Calculated properties

PBE+D3(BJ) run on tolbachite (CuCl2) [C2/m] finished: volume of the unit cell = 129.2 Å³, number of formula units Z = 2